Compound, Method, Result
Pn-3m SiC2N4(111) with a P63/mmc Lu(0001) overlayer, r²SCAN+rVV10, minimum distance across the interface d_min 2.30 Å; interface dipole potential step ΔV 0.21 eV
Pnma YCuS2(100) with a Pbcn Mo2C(111) overlayer, r²SCAN+rVV10, minimum distance across the interface d_min 2.39 Å; interface dipole potential step ΔV -0.25 eV
Fm-3m Mg2Ge(111) with a Fm-3m YB12(111) overlayer, r²SCAN+rVV10, minimum distance across the interface d_min 2.23 Å
Pn-3m Cu2O(110) with a F-43m VFeSb(110) overlayer, r²SCAN+rVV10, minimum distance across the interface d_min 1.90 Å; interface dipole potential step ΔV 0.326 eV
P-3m1 Ti2O(10-10) on Cmcm Ta3N5(110), r²SCAN+rVV10, minimum distance across the interface d_min 1.94 Å; interface dipole potential step ΔV -0.70 eV
Cmcm ZrGe2(010) on Fm-3m PbS(100), r²SCAN+rVV10, minimum distance across the interface d_min 2.56 Å; interface dipole potential step ΔV -0.194 eV
C2/m NbSb2(20-1) on Pnnm InS(010), r²SCAN+rVV10, minimum distance across the interface d_min 2.48 Å; interface dipole potential step ΔV -0.952 eV
I41md NbP(001) on Fm-3m ThSe(100), r²SCAN+rVV10, minimum distance across the interface d_min 2.57 Å
P63/mmc AuSn(0001) on F-43m AlSb(111)B, r²SCAN+rVV10, minimum distance across the interface d_min 2.50 Å
Im-3m Na(110) on P42/mnm GeO2(110), r²SCAN+rVV10, minimum distance across the interface d_min 2.22 Å; interface dipole potential step ΔV -3.89 eV
F-43m InP(100) with a Pnnm FeAs2(101) overlayer, r²SCAN+rVV10, minimum distance across the interface d_min 2.24 Å; interface dipole potential step ΔV -0.77 eV
P3121 GaAsO4(0001) with a R-3c IrF3(0001) overlayer, r²SCAN+rVV10, minimum distance across the interface d_min 1.88 Å
P-3m1 HfS2(0001) with a Fm-3m PtIn2(110) overlayer, r²SCAN+rVV10, minimum distance across the interface d_min 2.43 Å; interface dipole potential step ΔV -0.70 eV
I-42d MgSiAs2(100) with a Fm-3m PtSn2(111) overlayer, r²SCAN+rVV10, minimum distance across the interface d_min 2.38 Å; interface dipole potential step ΔV -0.26 eV
Pm-3m Pd3Sn(111) on P63/mmc MoTe2(0001), r²SCAN+rVV10, minimum distance across the interface d_min 2.77 Å; interface dipole potential step ΔV 0.576 eV
Fm-3m RbF(100) on Cmc21 SrBi2Ta2O9(100), r²SCAN+rVV10, minimum distance across the interface d_min 2.29 Å; interface dipole potential step ΔV -2.91 eV